Calculated properties

Task: estimate the r²SCAN result for ordered YAu$_{2}$Ga$_{1.5}$Al$_{0.5}$ (No. 115).
Answer: electrons per atom (filled shells, Ga 4p) 2.5, band centre from the Fermi level (filled shells, Ga 4p) -3.37 eV, electrons per atom (filled shells, Al 3p) 2.3 and band centre from the Fermi level (filled shells, Al 3p) -3.60 eV

Task: estimate the r²SCAN result for Sc$_{2}$GaN (No. 166).
Answer: field gradient Vzz (Sc) 0.80 ×10²¹ V/m², field gradient's asymmetry (Sc) 0.00, quadrupole coupling size (Sc) 4.27 MHz, highest NQR line (Sc) 0.915 MHz, field gradient Vzz (Ga) -18.3 ×10²¹ V/m² and field gradient's asymmetry (Ga) 0.00

Q: What does r²SCAN+rVV10 give for La$_{2}$GeI$_{2}$ (No. 164)?
A: The shear modulus is 13.2 GPa, the Young's modulus is 33.5 GPa, the Poisson ratio is 0.27, the density is 5.33 g/cm³, the hydrostatic bulk modulus is 22.8 GPa and the universal anisotropy index is 1.2.

Task: estimate the GGA-PBEsol result for Ti$_{2}$MoCu$_{6}$ (No. 191).
Answer: bulk modulus 175 GPa